First-principles data

- zinc-blende GaP, at 300 K: DFT (r2SCAN) 50% thermal conductivity accumulation frequency 69 cm^-1, 90% thermal conductivity accumulation frequency 119 cm^-1
- tetragonal ZnPtNi2 [I4/mmm]: DFT (r2SCAN) absorptive part of the interband relative permittivity at 0.5 eV 76, absorptive part of the interband relative permittivity at 0.75 eV 52, absorptive part of the interband relative permittivity at 1 eV 40, absorptive part of the interband relative permittivity at 1.25 eV 39, absorptive part of the interband relative permittivity at 1.5 eV 36, absorptive part of the interband relative permittivity at 2 eV 22